DFT results

With r²SCAN+rVV10, we obtain for a film of α-Pt2Si(112) on tetragonal Cu2HgGeS4(001) (remark: this method failed a lab check: work of separation) a work of separation of 0.848 J/m². With r²SCAN+rVV10, we obtain for KAuPuS3 in Cmcm a formation energy of -1.4 eV/atom.